Within r2SCAN meta-GGA, Sc6NiBi2 (P-62m) is found to have a shear modulus of 41.8 GPa, a tensile modulus of 105 GPa, a Poisson ratio (ν) of 0.26, a crystal density of 6.02 g/cm3, a bulk modulus under hydrostatic loading of 72.2 GPa and an elastic anisotropy (universal index) of 0.21.

Within r2SCAN meta-GGA, rhombohedral V₃Fe₃Al₂ (R3m, No. 160) is found to have a shear modulus of 125 GPa, a tensile modulus of 305 GPa, a Poisson ratio (ν) of 0.22, a crystal density of 6.43 g/cm3, a bulk modulus under hydrostatic loading of 181 GPa and an elastic anisotropy (universal index) of 0.02.

Within r2SCAN+rVV10, hexagonal La₅Bi₃ (P6₃/mcm, No. 193) is found to have a shear modulus of 28.4 GPa, a tensile modulus of 72.6 GPa, a Poisson ratio (ν) of 0.28, a crystal density of 8.06 g/cm3, a bulk modulus under hydrostatic loading of 53.9 GPa and an elastic anisotropy (universal index) of 0.10.

orthorhombic Sc₃MnB₇ (Cmcm, No. 63) was studied in r2SCAN meta-GGA, where its shear modulus equals 193 GPa, its tensile modulus equals 435 GPa, its Poisson ratio (ν) equals 0.13, its crystal density equals 4.09 g/cm3, its bulk modulus under hydrostatic loading equals 195 GPa and its elastic anisotropy (universal index) equals 0.08.

Ca2V2O7 (P-1) was studied in r2SCAN+U, where its shear modulus equals 25 GPa and its tensile modulus equals 65 GPa.

Ba5SiO4Cl6 (C2/c) was studied in r2SCAN meta-GGA, where its shear modulus equals 17.8 GPa, its tensile modulus equals 45.9 GPa, its Poisson ratio (ν) equals 0.29, its crystal density equals 4.12 g/cm3, its bulk modulus under hydrostatic loading equals 35.5 GPa and its elastic anisotropy (universal index) equals 0.38.

orthorhombic Mg₃WN₄ (Pmn2₁, No. 31) was studied in r2SCAN+rVV10, where its shear modulus equals 61 GPa and its tensile modulus equals 158 GPa.

tetragonal FeNiRh₂ (P4/mmm, No. 123) was studied in r2SCAN meta-GGA, where its shear modulus equals 90.5 GPa, its tensile modulus equals 238 GPa, its Poisson ratio (ν) equals 0.31, its crystal density equals 10.4 g/cm3, its bulk modulus under hydrostatic loading equals 212 GPa and its elastic anisotropy (universal index) equals 1.7.

monoclinic Cs₃RbPb₂Sn₂ (C2, No. 5) was studied in r2SCAN+rVV10, where its shear modulus equals 5 GPa and its tensile modulus equals 13 GPa.

ZrTa2Nb (P4/mmm) was studied in r2SCAN meta-GGA, where its shear modulus equals 46.1 GPa, its tensile modulus equals 126 GPa, its Poisson ratio (ν) equals 0.36, its crystal density equals 11.7 g/cm3, its bulk modulus under hydrostatic loading equals 151 GPa and its elastic anisotropy (universal index) equals 0.17.

Sr3Mg2As4 (C2/m) was studied in r2SCAN+rVV10, where its shear modulus equals 31.4 GPa, its tensile modulus equals 77.5 GPa, its Poisson ratio (ν) equals 0.23, its crystal density equals 4.30 g/cm3, its bulk modulus under hydrostatic loading equals 48.5 GPa and its elastic anisotropy (universal index) equals 0.31.

Within r2SCAN meta-GGA, monoclinic La₈AuAl₂ (C2/m, No. 12) is found to have a shear modulus of 14.7 GPa, a tensile modulus of 39.1 GPa, a Poisson ratio (ν) of 0.33, a crystal density of 6.49 g/cm3, a bulk modulus under hydrostatic loading of 36.6 GPa and an elastic anisotropy (universal index) of 0.97.